First-principles data

PBE+D3 gives tetragonal CsAuI<sub>3</sub> perovskite [I4/mmm] a cell volume V of 814.0 Å³, a number of formula units Z of 4 and a volume per atom of 40.70 Å³.
SevenNet-l3i5 (machine-learned potential) predicts that Al [I-43d] has a cell volume V (12 atoms) of 213.2 Å³.
PBE0 gives Cs3BaPb2Po(CO3)2F3 [P3m1] a cell volume V (18 atoms) of 405.2 Å³ and a volume per atom of 22.51 Å³.
r2SCAN meta-GGA predicts that Sr<sub>3</sub>P<sub>4</sub>O<sub>13</sub> [P-1] has a cell volume V of 540.0 Å³ and a number of formula units Z of 2.
r2SCAN meta-GGA gives Y<sub>2</sub>RhCu<sub>3</sub>Ge<sub>4</sub> [P-4m2] a cell volume V of 169.6 Å³ and a number of atoms in the cell of 10.
SCAN predicts that rock-salt AgBr [Fm-3m] has a cell volume V (8 atoms) of 191.2 Å³ and a volume per atom of 23.91 Å³.
PET-OMat-S (machine-learned potential) gives Pt<sub>2</sub>AgGa<sub>2</sub> [P-3m1] a cell volume V of 88.88 Å³, a number of formula units Z of 1 and a volume per atom of 17.78 Å³.
PET-OMat-S (machine-learned potential) gives CdHgSTe [Pmm2] a cell volume V (4 atoms) of 125.6 Å³.